Calculated properties

monoclinic Ra2AcIrO6 (C2/m, #12) / r2SCAN / Curie temperature: 250 K / mean field temperature: 317 K / Curie Weiss temperature: 317 K / magnon bandwidth: 111 meV